{"compound": "iron aluminum niobium oxide FeAlNbO6", "space_group": "P1", "method": "r2SCAN+U", "cell volume [Å³]": 98.91, "number of formula units Z": 1}